* GaSiO3 (space group P-31m): HSE06 hybrid DFT formation enthalpy -2.17 eV per atom
* defect chalcopyrite Ga₂HgS₄ (space group I4̄, #82): r2SCAN+rVV10 formation enthalpy -0.68 eV per atom
* PuBaKO₄ (space group I4mm, #107): r2SCAN+U formation enthalpy -2.88 eV per atom
* Hf2Cu2GeSiSb2 (space group P-4m2): r2SCAN+SOC formation enthalpy -0.33 eV per atom